## BeCsF3 (Pnma, no. 62), conduction electrons
r²SCAN + spin-orbit coupling results
Seebeck coefficient at 900 K (doping 1e+18 per cm³): -555 μV/K
Seebeck coefficient at 900 K (doping 1e+19 per cm³): -358 μV/K
Seebeck coefficient at 900 K (doping 1e+20 per cm³): -173 μV/K

## Co2VTi (P4/mmm, no. 123)
DFT (r2SCAN) results
interband ε2 (0.5 eV): 48
interband ε2 (0.75 eV): 24
interband ε2 (1 eV): 20
interband ε2 (1.25 eV): 18
interband ε2 (1.5 eV): 23
interband ε2 (2 eV): 22